Simulation summary

crystal & symmetry & theory & cell volume per atom [Å3/atom] \\
\hline
Sr2SnC3 & P21/m & r2SCAN+rVV10 & 22.7 \\